DFT-r2SCAN predicts that CdSb2 [I4122] has a volume of the unit cell of 385.5 Å³ and a number of formula units Z of 4. PET-OMAD-S (machine-learned potential) gives orthorhombic ordered In₀.₅Al₀.₅P₀.₅As₀.₅ [Pmm2] a volume of the unit cell of 192.4 Å³ and a number of atoms in the cell of 8. AM05 gives rhombohedral ordered AlSb₀.₆₂₅As₀.₃₇₅ [R3] a volume of the unit cell (hexagonal axes, 48 atoms) of 1168 Å³. DFT-r2SCAN predicts that tetragonal RbAgHgSe₂ [I4̄m2] has a volume of the unit cell of 278.3 Å³, a number of formula units Z of 2 and a volume per atom of 27.83 Å³.